Calculated properties

When LaP5Y4 in Immm, orthorhombic is calculated with DFT-r2SCAN, the La-5d N(EF) per eV per La atom is 0.069, the La-4f N(EF) per eV per La atom is 0.018, the Y-4d N(EF) per eV per Y atom is 0.055 and the P-3p N(EF) per eV per P atom is 0.065.
We ran DFT-r2SCAN on CaPd4Sc2Zn in R-3m, rhombohedral and found that its Ca-3d N(EF) per eV per Ca atom is 0.33, its Sc-3d N(EF) per eV per Sc atom is 0.81, its Pd-4d N(EF) per eV per Pd atom is 0.15 and its Zn-3d N(EF) per eV per Zn atom is 0.009.
When AsCaPd in P-6m2, hexagonal is calculated with DFT-r2SCAN, the Ca-3d N(EF) per eV per Ca atom is 0.21, the Pd-4d N(EF) per eV per Pd atom is 0.33, the As-4s N(EF) per eV per As atom is 0.020 and the As-4p N(EF) per eV per As atom is 0.64.
We ran DFT-r2SCAN on CaPdZn2 in Pnma, orthorhombic and found that its Ca-3d N(EF) per eV per Ca atom is 0.50, its Pd-4d N(EF) per eV per Pd atom is 0.15 and its Zn-3d N(EF) per eV per Zn atom is 0.007.
We ran DFT-r2SCAN on Hf6In2N in P-3m1, trigonal and found that its Hf-5d N(EF) per eV per Hf atom is 0.79, its In-5s N(EF) per eV per In atom is 0.019, its In-5p N(EF) per eV per In atom is 0.19 and its N-2p N(EF) per eV per N atom is 0.077.
When Ge2InRh5Y2 in P4/mbm, tetragonal is calculated with DFT-r2SCAN, the Y-4d N(EF) per eV per Y atom is 0.19, the Rh-4d N(EF) per eV per Rh atom is 0.24, the In-5s N(EF) per eV per In atom is 0.028, the In-5p N(EF) per eV per In atom is 0.14, the Ge-4s N(EF) per eV per Ge atom is 0.054 and the Ge-4p N(EF) per eV per Ge atom is 0.13.
We ran DFT-r2SCAN on CoCuLaY in Amm2, orthorhombic and found that its La-5d N(EF) per eV per La atom is 0.70, its La-4f N(EF) per eV per La atom is 0.088, its Y-4d N(EF) per eV per Y atom is 0.70, its Co-3d N(EF) per eV per Co atom is 0.35 and its Cu-3d N(EF) per eV per Cu atom is 0.063.
When CaLa3Zn2 in Pmc21, orthorhombic is calculated with DFT-r2SCAN, the Ca-3d N(EF) per eV per Ca atom is 0.46, the La-5d N(EF) per eV per La atom is 0.93, the La-4f N(EF) per eV per La atom is 0.11 and the Zn-3d N(EF) per eV per Zn atom is 0.010.
We ran DFT-r2SCAN on PdPt2Pu in P4/mmm, tetragonal and found that its Pu-6d N(EF) per eV per Pu atom is 0.14, its Pu-5f N(EF) per eV per Pu atom is 1.85, its Pd-4d N(EF) per eV per Pd atom is 0.079 and its Pt-5d N(EF) per eV per Pt atom is 0.17.
When Sr5Si3 in I4/mcm is calculated with DFT-r2SCAN, the Sr-4d N(EF) per eV per Sr atom is 0.23 and the Si-3p N(EF) per eV per Si atom is 0.29.
When DyPt2Si in Pnma, orthorhombic is calculated with DFT-r2SCAN, the Dy-5d N(EF) per eV per Dy atom is 0.47, the Pt-5d N(EF) per eV per Pt atom is 0.16 and the Si-3p N(EF) per eV per Si atom is 0.27.
We ran r²SCAN+rVV10 on N2SbSe2 in C2/m, monoclinic and found that its Sb-5s N(EF) per eV per Sb atom is 0.50, its Sb-5p N(EF) per eV per Sb atom is 0.036, its N-2p N(EF) per eV per N atom is 0.006 and its Se-4p N(EF) per eV per Se atom is 0.88.